Q: What does PBEsol give for CuInTe2 in I-42d?
A: The cell volume is 473.3 Å³ and the number of atoms in the cell is 16.